First-principles data

Ga3AlP3Sb [R3m] was studied in hybrid DFT (HSE06), where its formation energy from the elements equals -0.4 eV atom⁻¹.
Within r2SCAN+rVV10, Nd7AsBr12 [R-3] is found to have a formation energy from the elements of -2.0 eV atom⁻¹.
PtGeO4 [Cmmm] was studied in DFT (r2SCAN), where its formation energy from the elements equals -1.2 eV atom⁻¹.
ScNbN2 [R3m] was studied in DFT (r2SCAN), where its formation energy from the elements equals -1.8 eV atom⁻¹.